Calculated properties

[PET-MAD-S 1.6 (machine-learned potential)] Cd1 Pb1 Se4 Sn2 (space group Fmmm): volume of the conventional unit cell (Z = 4) = 856.9 Å³, volume per atom = 26.78 Å³
[DFT (r2SCAN)] In2 Mg1 Rh4 Y1 (space group P4/mmm): unit cell volume = 134.2 Å³, number of atoms in the cell = 8
[DFT (PBEsol)] LN-type ZnSnO3: unit-cell volume (hexagonal axes, Z = 6) = 338.8 Å³
[HSE06+D3] ZrSnS3Se (space group Pmn21): volume of the unit cell = 294.0 Å³, number of formula units Z = 2, volume per atom = 24.50 Å³
[DFT (r2SCAN)] In2 O2 Sc1 (space group R-3m): volume of the unit cell (hexagonal axes) = 510.3 Å³, number of formula units Z = 6
[DFT (PBEsol)] Co1 Ru1 Y2 Zn1 (space group Imm2): cell volume (Z = 2) = 183.9 Å³
[r2SCAN+rVV10] NaGaO2 (space group Pna21): volume of the conventional unit cell = 206.9 Å³, number of formula units Z = 4, volume per atom = 12.93 Å³
[DFT (LDA)] Cd3 Mg1 Se4 (space group P3m1): unit cell volume (8 atoms) = 212.8 Å³
[rev-vdW-DF2] Ge2 S1 Se1 (space group P4/mmm): unit cell volume (4 atoms) = 84.79 Å³
[r2SCAN+rVV10] Ba5 Pb1 S6 (space group C2/m): unit cell volume = 756.7 Å³, number of formula units Z = 2, volume per atom = 31.53 Å³
[DFT (PBEsol)] MnCoZrSi2 (space group I-4m2): unit-cell volume (Z = 2) = 136.0 Å³
[DFT (PBEsol)] Fe1 Rh5 (space group P4/mmm): cell volume V (6 atoms) = 78.95 Å³, volume per atom = 13.16 Å³
[vdW-DF-cx] Cl1 Nb1 O8 Pb2 Se2 (space group P2_1): unit cell volume = 456.7 Å³, number of atoms in the cell = 28
[DFT (PBE)] Ba1 I2 (space group Pnma): volume of the conventional unit cell (Z = 4) = 609.5 Å³, volume per atom = 50.79 Å³
[DFT (PBEsol)] Fe1 Pd1 (space group P-6m2): unit cell volume = 26.42 Å³, number of formula units Z = 1, volume per atom = 13.21 Å³
[PET-OMAD-S (machine-learned potential)] Si2 W1 Zr1 (space group Pmmm): unit cell volume = 63.06 Å³, number of atoms in the cell = 4
[r2SCAN+rVV10] Bi2 O7 W1 (space group Pca2_1): unit cell volume = 514.0 Å³, number of atoms in the cell = 40
[DFT (PBEsol)] Co1 Cu1 P1 (space group P4/nmm): unit-cell volume (Z = 2) = 67.02 Å³
[DFT (r2SCAN)] Ba1 Mg2 Si2 (space group P2_1/m): volume of the unit cell (10 atoms) = 242.0 Å³
[DFT (LDA)] In2Se5S (space group P1): unit cell volume = 206.1 Å³, number of formula units Z = 1
[hybrid DFT (HSE06)] Bi1 Ca1 Te3 (space group C2/m) (remark: doubtful: it relaxed to a cell whose proportions differ from the given one's by over 8%): cell volume V = 822.4 Å³, number of formula units Z = 4
[DFT (PBEsol)] Mg5 Pd2 Pt4 Tl1 (space group P4/mmm): unit cell volume = 190.1 Å³, number of atoms in the cell = 12
[DFT (r2SCAN)] Eu2 F4 H1 (space group R-3m): unit cell volume (hexagonal axes) = 599.3 Å³, number of formula units Z = 6
[DFT (r2SCAN)] Rb2TaIBr6 (space group Fd-3m): unit cell volume = 3565 Å³, number of atoms in the cell = 80, volume per atom = 44.56 Å³
[r2SCAN+rVV10] Ag7 Gd1 Se8 Sn3 Te4 Zn1 (space group P1): volume of the conventional unit cell = 671.3 Å³, number of atoms in the cell = 24
[DFT (r2SCAN)] Cu1 Hf1 Zr2 (space group P4/mmm): volume of the unit cell (4 atoms) = 79.96 Å³
[rev-vdW-DF2] Bi1 Cu1 O2 (space group Pma2): unit cell volume = 133.3 Å³, number of formula units Z = 2
[DFT (r2SCAN)] Nb3 S4 (space group P6_3/m): conventional cell volume = 272.7 Å³, number of formula units Z = 2
[DFT (LDA)] 1T-SnSe2 (space group P-3m1): unit cell volume (Z = 1) = 74.08 Å³
[LAK] N1 Ta1 (space group P6_3/mmc): cell volume (Z = 2) = 43.61 Å³
[DFT (PBE)] C3 Ge1 Si2 (space group P3m1): unit-cell volume (6 atoms) = 66.79 Å³
[DFT (r2SCAN)] Al2 Au2 Sr1 Zn1 (space group C2/m): cell volume V = 249.1 Å³, number of formula units Z = 2